formula & space group & system & method & remark & result \\
\hline
ordered Ba0.5Sr1.5Si & Pmc2_1 & free carriers (electrons) & r2SCAN with spin–orbit coupling & The undoped crystal's own electrons and holes change the coefficient by 10 μV/K or more up to 10¹⁸ per cm³ at 600 K and up to 10¹⁹ at 900 K, and the second set's often at heavier doping and lower temperature too. Those values hang on the gap, and on giving electrons and holes the same relaxation time. r2SCAN usually makes a gap too narrow. HSE06 gives these bands a gap of 0.56 eV & Seebeck coefficient α for a doping density of 1e+18/cm³ at 300 K -326 μV/K; Seebeck coefficient α for a doping density of 1e+19/cm³ at 300 K -149 μV/K; Seebeck coefficient α for a doping density of 1e+20/cm³ at 300 K -46 μV/K \\
La2BiCuS5 & Pnma & - & r2SCAN & - & n(La 5d) per atom summed over filled states 1.7; n(La 4f) per atom summed over filled states 0.2; occupied La 4f band center relative to the valence band maximum -2.05 eV; n(Bi 6s) per atom summed over filled states 1.9; occupied Bi 6s band center relative to the valence band maximum -10.24 eV; n(Bi 6p) per atom summed over filled states 2.1 \\